[BEEF-vdW] Sc5SiS5 (C2/m), (100) surface, 11.0 Å film: density of states within about 0.2 eV of the Fermi level = 0.357 states/eV per atom
[DFT-r2SCAN] CaLaAgSi3 (Fmmm): states at the Fermi level per eV per atom of its element (Ca 3d) = 0.37, states at the Fermi level per eV per atom of its element (La 5d) = 1.30, states at the Fermi level per eV per atom of its element (La 4f) = 0.073, states at the Fermi level per eV per atom of its element (Ag 4d) = 0.075, states at the Fermi level per eV per atom of its element (Si 3p) = 0.24
[DFT-r2SCAN] NiIr3 (P4/mmm): mean spins with what they induce (Ni) = 0.39 μB
[DFT-r2SCAN] CaRh2Ga2B (P4/mmm): unscreened plasma energy of free electrons = 3.36 eV, least unscreened plasma energy over polarisations = 2.91 eV, lowest plasmon = 14.81 eV, sunlight absorbed by an opaque piece = 49 %, daylight through a 10 nm film = 38 %, width of hyperbolic range = 0.00 eV
[DFT-HSE06] La3O3S (R-3): computed band gap = 0.89 eV
[rMGGAC] SrCu4Ag (F-43m), using the SrPd4Ag cell parameters: density of states within about 0.2 eV of the Fermi level = 0.532 states/eV per atom
[DFT-PBEsol] Re4Fe2PtNi3 (P4mm): density = 16.15 g/cm³, mean distance to the nearest neighbour = 2.536 Å, lattice constant a = 3.067 Å, lattice constant c = 13.41 Å, mean distance from the Re site to its first shell of neighbours = 2.686 Å
[MACE-MPA-0 (machine-learned potential)] Ag2ZnGa (I-4m2): shear modulus (Hill average) = 13.31 GPa, Young's modulus (Hill average) = 37.49 GPa, elastic constant C11 = 82.18 GPa, elastic constant C12 = 71.97 GPa, elastic constant C13 = 54.61 GPa, elastic constant C33 = 91.98 GPa
[DFT-r2SCAN] antifluorite Li2Se (Fm-3m), (331) surface, ending in Li over Se, from the bulk band edges: surface electron affinity = 1.82 eV
[r²SCAN+rVV10] Cd2Sn2Sb3P (C2): mean on site force constant (Cd) = 82 N/m, mean on site force constant (Sn) = 144 N/m, mean on site force constant (Sb) = 126 N/m, mean on site force constant (P) = 143 N/m
[r²SCAN+rVV10] C8H18Cl2N6O4Pt (P-1): hole mass (along b) = 2.2 m_e, hole mass (at 7° from [10−1]) = 5.0 m_e
[r²SCAN and r²SCAN+rVV10] rock-salt CaPo: static permittivity = 12.3
[DFT-r2SCAN] Y2ScPt2In3 (Amm2): volume = 22.3 Å³ per atom
[DFT-r2SCAN] VMnAl2 (F-43m): unscreened plasma energy of free electrons = 2.59 eV, lowest plasmon = 18.26 eV, plasmonic quality −ε1/ε2 at 633 nm = 0.02, sunlight absorbed by an opaque piece = 47 %, daylight through a 10 nm film = 27 %, mean interband ε2 from 800 to 2500 nm = 21
[DFT-r2SCAN] Cu4InP10 (R3m): mean interband ε2 from 800 to 2500 nm = 4.0
[DFT-r2SCAN] Ba4PbO6 (R-3c): energy of formation = -2.41 eV per atom
[DFT-PBEsol] hcp Cu (P63/mmc), +3% biaxial strain in the (0001) plane: lowest optical phonon at the zone centre (negative if imaginary) = 123.2 cm⁻¹
[DFT-r2SCAN] ScZr6Ti2 (C2/c): energy of formation = 0.10 eV per atom
[DFT-r2SCAN] Ba2RhPt3Ge4 (P-4m2): width of hyperbolic range = 0.00 eV, mean interband ε2 from 800 to 2500 nm = 33
[DFT-r2SCAN] BaCe2CoS5 (I4/mcm), absolute temperature 300 K: frequency below which heat is carried (50%) = 39 cm-1, frequency below which heat is carried (90%) = 135 cm-1
[r²SCAN+rVV10 with HSE06 band edges] Pmmn CuTe(001) on P-6m2 InSe(0001) (remark: this method failed a lab check: a barrier's change between two metals on one substrate): electron barrier = 0.26 eV, hole barrier = 0.84 eV
[r²SCAN+rVV10] KNaPdTe2 (Cmc21): volume = 29.6 Å³ per atom
[DFT-r2SCAN] WPt (Fd-3m): shear modulus = 101 GPa, Young's modulus = 273 GPa
[SevenNet-l3i5 (machine-learned potential)] PdGeTe (F-43m): lowest optical phonon at the zone centre (negative if imaginary) = 81.57 cm⁻¹